Compound & Space group & System & Functional & Result \\
\hline
GaAl2P3 & Cc & P on Ga's site & r2SCAN with HSE06 band edges & number of unpaired electrons in the +2 charge state 0.00; number of unpaired electrons in the +1 charge state 1; number of unpaired electrons in the 0 charge state 0.00; number of unpaired electrons in the -1 charge state 1 \\
BaSi6N8 & Imm2 & Si vacancy, site 4d at 0 0.37 0.48 & r2SCAN with HSE06 band edges & number of unpaired electrons in the -3 charge state 1; number of unpaired electrons in the -4 charge state 0.00 \\